DFT results

1. Th4Ge3 (#220): r²SCAN net spin moment 0.00 μ_B/atom
2. Ti4Nb3Al9 (#123), Hf_{Ti} center (site 2 of 3), 1-in-8 replacement: WC DOS within ~0.4 eV of EF 0.628 states/eV per atom